* HfScCo in Ima2: optB88-vdW (remark: doubtful: it includes the strain energy of another functional's geometry) energy of mixing ΔE$_{mix}$ (reference states: Sc$_{2}$Co and Hf$_{2}$Co, both in space group I4/mcm) 23.44 meV/atom
* Hf$_{4}$PdCu in Cmmm: r²SCAN elastic modulus c$_{44}$ 70.7 GPa, elastic modulus c$_{55}$ 81.7 GPa, elastic modulus c$_{66}$ 68.4 GPa
* Mo$_{2}$CrB$_{2}$ in P4/mbm: r²SCAN compression modulus 283 GPa
* InGaZnO$_{4}$ in P2/m, $\mathrm{Va_{Zn}}$–$\mathrm{H_{i}}$ complex, chemically ordered alloy: r²SCAN metastable (0/-) CTL above the VBM 0.15 eV
* Ni$_{15}$AlGe$_{4}$ in P4/mmm: r²SCAN plasma energy ħω_p 1.81 eV, Fermi velocity v$_{F}$ (rms) 1.61 ×10⁵ m/s, ρ$_{0}$ × λ 30.0 ×10⁻¹⁶ Ω m², minimum plasma frequency 1.52 eV, plasma frequency along the direction where it is highest 1.94 eV, figure of merit ρλ along the optimal transport axis 25.4 ×10⁻¹⁶ Ω m²
* MnBeTe$_{2}$ in Cm: PBEsol (remark: not the ground state; doubtful: the cell and its end members may not have kept one structure) energy of mixing ΔE$_{mix}$ (reference states: BeTe and MnTe, both in space group F-43m) 12.34 meV/atom
* K$_{3}$ZrS$_{3}$ in C2/m: r2SCAN+rVV10 effective mass of electrons at an angle of 6° to [10−1] 0.62 m_e, electron effective mass along b 0.96 m_e, conduction-band effective mass along the [101] axis 1.3 m_e
* NiAl (110) in contact with BaF$_{2}$ (111): r2SCAN+rVV10 interfacial separation 2.28 Å
* Li$_{5}$Mg$_{2}$Ag$_{5}$ in C2/m: r²SCAN modulus of rigidity 13 GPa, E-modulus 35 GPa
* ZnSnF4 in P1: r²SCAN volume per atom 14.6 Å³ per atom
* hcp Ag in P63/mmc, -1% biaxial strain in the (11-20) plane: PET-OMat-S (machine-learned potential) lowest optical phonon frequency at Γ (imaginary shown as negative) 68.13 cm-1
* Sc$_{3}$In$_{3}$SnSe$_{8}$ in R-3m: MACE-MPA-0 (machine-learned potential) ΔE$_{f}$ -1.02 eV per atom
* Mg$_{4}$CuGa in I422, -3% (100) biaxial strain: HSE06 near-Fermi-level density of states (DOS, window half-width ≈ 0.2 eV) 0.336 states/eV per atom, half-trace of the in-plane stress tensor (compression negative) -0.816 GPa
* Mn$_{2}$Pt$_{3}$Cu in Pmmm: r2SCAN+SOC m$_{L}$(Cu) with spins along the c direction 0.009 μB, μ$_{orb}$ of Cu (spins ∥ a) 0.002 μB
* WO$_{3}$ in Cmcm: GW (G0W0 from r2SCAN) calculated smallest direct band-gap energy E$_{g}$,dir 3.11 eV, QP weight at the VBM 0.73, quasiparticle weight at the conduction band minimum 0.79, calculated band gap including spin-orbit coupling 2.88 eV, calculated direct gap E$_{g}$,dir with spin-orbit coupling included 3.09 eV [experiment: WO3 (P21/c): smallest direct gap = 3.5 eV (direct optical gap, photoelectrochemical); WO3 (γ, monoclinic I): band gap = 2.6 eV (298 K)]
* C$_{16}$H$_{13}$ClO$_{3}$S in P-1: r2SCAN+rVV10 main component V$_{zz}$ of the EFG tensor at S 1.03 ×10²¹ V/m², asymmetry parameter of the electric field gradient at S 0.29, S NQCC (absolute value) 1.72 MHz, position of the highest-frequency peak in the sulfur NQR spectrum 0.874 MHz, main component V$_{zz}$ of the EFG tensor at Cl 35.1 ×10²¹ V/m², asymmetry parameter of the electric field gradient at Cl 0.11